Calculated properties

PBEsol+DMFT gives Co2Fe7 [P-31m] a coefficient of the T-linear term in the electronic heat capacity of 65.529 mJ/(mol K²).
PBEsol+DMFT gives Nb3VSe8 [P-6m2] a coefficient of the T-linear term in the electronic heat capacity of 40.36 mJ/(mol K²).
r2SCAN predicts that LaAg3Al [I4mm] has an energy above the ground-state hull of 86 meV/atom, an energy of cohesion of 3.46 eV per atom, a density of states at the Fermi level of 0.69 per eV per atom, a γ_bare of 8.10 mJ/(mol K²) and a density of 7.41 g cm⁻³.
PBEsol+DMFT predicts that Zr2Ta3Cr [R-3m] has a coefficient of the T-linear term in the electronic heat capacity of 26.910 mJ/(mol K²).
r2SCAN gives VPd12Al3 [P4/mmm] an energy above the ground-state hull of 25 meV/atom, an energy of cohesion of 4.58 eV per atom, a density of states at the Fermi level of 0.67 per eV per atom, a γ_bare of 25.3 mJ/(mol K²) and a density of 10.09 g cm⁻³.
r2SCAN gives TmAlGe [Cmcm] an energy above the ground-state hull of 0.0 meV/atom, a density of states at the Fermi level of 0.25 per eV per atom, a γ_bare of 1.74 mJ/(mol K²) and a density of 7.64 g cm⁻³.
r2SCAN+rVV10 predicts that melt-quenched amorphous Ti–O (33.3 at.% Ti and 66.7 at.% O) (remark: a learned potential made the glass) has a phonon entropy at 300 K of 2.02 k_B per atom and a vibrational zero-point energy of 74.8 meV/atom.
r2SCAN gives Mg4Pd5Sn6 [R3m] an energy above the ground-state hull of 1 meV/atom, an energy of cohesion of 3.65 eV per atom, a density of states at the Fermi level of 0.39 per eV per atom, a γ_bare of 13.7 mJ/(mol K²), a density of 7.02 g cm⁻³ and an E_form (SOC) of -0.514 eV per atom.
r2SCAN gives BaRh2Ge2 [I4/mmm] an energy above the ground-state hull of 0.0 meV/atom, an energy of cohesion of 4.96 eV per atom, a density of states at the Fermi level of 0.22 per eV per atom, a γ_bare of 2.65 mJ/(mol K²) and a density of 7.58 g cm⁻³.
r2SCAN gives Ba5GaAl5 [P-6m2] an energy above the ground-state hull of 17 meV/atom, an energy of cohesion of 3.13 eV per atom, a density of states at the Fermi level of 0.49 per eV per atom, a γ_bare of 12.8 mJ/(mol K²) and a density of 4.17 g cm⁻³.
r2SCAN predicts that La2Ni4AuSn3 [P-4m2] has an energy above the ground-state hull of 57 meV/atom, an energy of cohesion of 4.49 eV per atom, a density of states at the Fermi level of 0.72 per eV per atom, a γ_bare of 17.0 mJ/(mol K²), a density of 8.86 g cm⁻³ and an E_form (SOC) of -0.523 eV per atom.
r2SCAN gives Rh5GaSn2 [Pbam] an energy above the ground-state hull of 6 meV/atom, an energy of cohesion of 5.03 eV per atom, a density of states at the Fermi level of 0.69 per eV per atom, a γ_bare of 12.96 mJ/(mol K²), a density of 11.22 g cm⁻³ and an E_form (SOC) of -0.452 eV per atom.